First-principles data

r²SCAN predicts that Ni2AuGa [P4/mmm] (+2.4% biaxial strain in the (001) plane, other dimensions held) has a lowest optical phonon frequency at Γ (imaginary shown as negative) of 84.27 cm^-1. r2SCAN + SOC predicts that NaCl-type HoBi (remark: The undoped crystal's own electrons and holes change the coefficient by 10 μV/K or more up to 10²¹ per cm³ at 300 K, up to 10²¹ at 600 K and up to 10²¹ at 900 K, and the second set's often at heavier doping and lower temperature too. Those values, of which some even have their sign reversed, hang on the overlap, and on giving electrons and holes the same relaxation time. r2SCAN can close a real gap. In the DFT code and without spin-orbit coupling, HSE06 gives these bands no gap) has a thermoelectric power of the undoped crystal at 300 K of -6 μV/K, a thermoelectric power of the undoped crystal at 600 K of -12 μV/K and a thermoelectric power of the undoped crystal at 900 K of -17 μV/K. r2SCAN+rVV10 predicts that Pm-3m HoTl(111) on R-3 Te4O9(0001) (remark: this method failed a lab check: work of separation) has a work of separation of 2.98 J m-2. HSE06 predicts that Cu migration by the interstitial mechanism in GeO2 (rutile, charge +1) (remark: this method missed its lab check) has a migration energy along the [0 0 1] direction of 0.07 eV. r²SCAN predicts that HoNiGa$_{4}$ intermetallic [Cmcm, No. 63] has an elastic constant C$_{11}$ of 175 GPa, an elastic constant C$_{12}$ of 50.3 GPa, an elastic constant C$_{13}$ of 83.5 GPa, an elastic constant C$_{22}$ of 195 GPa, an elastic constant C$_{23}$ of 59.6 GPa and an elastic constant C$_{33}$ of 151 GPa. r²SCAN gives TiCrMn$_{2}$ intermetallic [Fm-3m, No. 225] a C$_{abs}$/V of a small sphere in water (400–700 nm) of 17 μm²/μm³ and a C$_{abs}$/V of a small sphere in water (700–1350 nm) of 5.9 μm²/μm³. r2SCAN+rVV10 predicts that the strontium palladium gold antimonide Sr$_{2}$PdAu$_{3}$Sb$_{4}$ [P-4m2, No. 115] has a V$_{zz}$(Sr) of -0.92 ×10²¹ V/m², an EFG asymmetry (Sr) of 0.95, an unsigned quadrupole coupling constant (QCC) of Sr of 6.75 MHz, a highest zero-field quadrupole resonance frequency of the Sr nuclei of 1.04 MHz, a V$_{zz}$(Pd) of -0.89 ×10²¹ V/m² and an EFG asymmetry (Pd) of 0.00. GAM predicts that A15 V3Sn [Pm-3n] (-1.5% uniaxial strain along [110]) has a density of states within about 0.2 eV of the Fermi energy of 1.568 states/eV per atom, an E$_{strain}$ of 1.013 meV/atom and an axial stress under uniaxial loading (tensile positive) of -1.372 GPa. r2SCAN+rVV10 gives Th(NO$_{3}$)$_{2}$(OH)$_{2}$·2H$_{2}$O [C2/c, No. 15] an average frequency weighted by the Th partial VDOS of 117 cm^-1, an average frequency weighted by the N partial VDOS of 942 cm^-1, an average frequency weighted by the H partial VDOS of 1663 cm^-1 and an average frequency weighted by the O partial VDOS of 451 cm^-1. r²SCAN predicts that the yttrium cobalt germanide YCo$_{3}$Ge$_{2}$ [P6/mmm, No. 191] has a bulk modulus B of 166 GPa. r2SCAN with HSE06 band edges predicts that Sb vacancy in ScGeSbO6 [P42nm] has a number of unpaired spins in charge state +2 of 1, a number of unpaired spins in charge state 0 of 1, a number of unpaired spins in charge state -1 of 0.00, a number of unpaired spins in charge state -2 of 1 and a number of unpaired spins in charge state -3 of 0.00. r2SCAN with HSE06 band edges predicts that S on Cl's site in Ba(NO3)Cl [Pnma] has a ZPL energy for hole capture by the -1 charge state of 2.88 eV, a lattice reorganization energy λ (h⁺ capture, initial q = -1) of 1.02 eV, an average phonon energy for hole capture in charge state -1 of 29 meV, a lower bound on the HR factor for hole capture at charge -1 of 35.8, a classical energy barrier for hole capture by multiphonon emission at charge -1 of 0.84 eV and a peak photon energy emitted if hole capture by the -1 charge state is radiative of 1.85 eV.